Cd3Zn4Se7 (space group No. 160) ((0001)-plane biaxial strain: +1%) was studied in PBEsol, where its lowest optical phonon frequency at Γ (imaginary shown as negative) equals 21.70 cm-1.
Within r2SCAN, YIrSi (space group No. 129) is found to have an average interband ε₂ between 800 and 2500 nm of 26.
A (110) film of KNa2P (about 8 Å thick (on the ordered crystal's own axes)) was studied in PBEsol+D3(BJ), where its IP equals 3.10 eV.
Within r2SCAN+rVV10, K2PrCl5 (space group No. 62) (remark: without LO-TO splitting) is found to have a top zone-centre optical mode of 253 cm-1.
An Y-on-Zr substitution adjacent to an Y-on-Zr substitution in ZrSiO4 (space group No. 141) was studied in HSE06 (remark: another spin is within 0.1 eV), where its spin magnetic moment in the 0 charge state equals 2 μB.
Within EAM (force field), a (101)-oriented Fe2PtPdNi2 surface (space group No. 123) (slab thickness = 7.7 Å) is found to have a surface formation energy of 2.06 J/m^2.
Sr2AlAsO6 (space group No. 225) (uniaxial strain ∥ [111]: +1%) was studied in r2SCAN, where its low-frequency dielectric constant equals 17.8.
Within r2SCAN, Y2PdZn3Ga4 (space group No. 115) is found to have a ħω_p (intraband, unscreened) of 5.26 eV, a lowest of the three principal unscreened plasma energies of 5.12 eV, a lowest plasmon energy ħω_pl of 13.85 eV, a Q_LSP (−ε′/ε″) at 633 nm of 0.19, a solar energy absorption of an opaque layer of 37 % and a visible light transmittance of a 10 nm film of 22 %.
Ca2RhO3 (space group No. 71) was studied in r2SCAN, where its calculated density equals 4.95 g/cm³, its signed distance to the hull of all other phases (positive above) equals 89 meV per atom, its cohesive energy Ec equals 5.36 eV atom⁻¹ and its electronic DOS g(EF) equals 0.16 per eV per atom.
Hf3Ge2 (space group No. 127) was studied in r2SCAN, where its formation energy equals -0.76 eV atom⁻¹.
Within OFR2, Hf3Zn5 (space group No. 47) (remark: doubtful: it includes the strain energy of another functional's geometry) is found to have a formation energy of -0.17 eV atom⁻¹.
Within r2SCAN+rVV10, Sr6Bi3P (space group No. 14) is found to have an elastic stiffness constant C44 of 15.4 GPa, an elastic stiffness constant C55 of 10.2 GPa, an elastic stiffness constant C66 of 17.1 GPa, an elastic stiffness constant C15 of -0.7 GPa, an elastic stiffness constant C25 of -2.7 GPa and an elastic stiffness constant C35 of 2.6 GPa.
Ta5V (space group No. 10) was studied in PBEsol, where its cell parameter a equals 4.584 Å, its b lattice parameter equals 3.231 Å, its lattice parameter c equals 7.210 Å, its calculated density equals 15.64 g/cm³, its mean nearest-neighbor separation equals 2.758 Å and its mean interatomic distance between vanadium and its 8 nearest neighbouring atoms equals 2.763 Å.
Within r2SCAN, Ca7GeN6 (space group No. 60) (remark: without LO-TO splitting) is found to have a top zone-centre optical mode of 715 cm-1.
Within r2SCAN+D4, ZrSe3 (space group No. 11) is found to have a magnetic moment of 0.00 μB/atom.
TiO2-Ta2O5-Al2O3-ZrO2 glass (molar ratio 73.8:15.5:3.6:7.1) was studied in r2SCAN with HSE06's shift (remark: a learned potential made the glass), where its computed E_Tauc equals 4.232 eV and its n (λ = 633 nm) equals 2.267.
Within r2SCAN, TlSbF4 (space group No. 14) is found to have an electron effective mass of 1.10 mₑ.
Within r2SCAN+rVV10, Sr2Se3 (space group P-1) is found to have a bulk elastic modulus of 44 GPa.
tetragonal ZnGa2Te4(100) on a tetragonal InGaAs2(001) [zincblende (100)] substrate was studied in r2SCAN+rVV10, where its ideal work of separation (W_sep) equals 0.36 J/m^2, its minimum distance across the interface d_min equals 3.01 Å and its interfacial dipole equals -0.30 eV.
Mg5NiAg (space group No. 123) was studied in r2SCAN, where its ħω_p (intraband, unscreened) equals 6.95 eV, its lowest of the three principal unscreened plasma energies equals 6.85 eV, its lowest plasmon energy ħω_pl equals 10.77 eV, its Q_LSP (−ε′/ε″) at 633 nm equals 0.88, its solar energy absorption of an opaque layer equals 22 % and its visible light transmittance of a 10 nm film equals 23 %.
K3Cd2PdF9 (space group No. 164) was studied in HSE06, where its computed band gap equals 3.67 eV.
Within PBEsol, Ce2N2Se (space group No. 164) is found to have a lowest optical phonon frequency at Γ (imaginary shown as negative) of 121.2 cm-1.
Within r2SCAN+rVV10, monoclinic ScNbO4(11-1) on a monoclinic ZrO2(11-1) substrate is found to have an ideal work of separation (W_sep) of 1.97 J/m^2, a minimum distance across the interface d_min of 2.02 Å and an interfacial dipole of 0.397 eV.
Hg5SSeTe3 (space group R3m) (+1% uniaxial strain along [0001]) was studied in SOGGA, where its average volume per atom equals 31.3 Å^3/atom.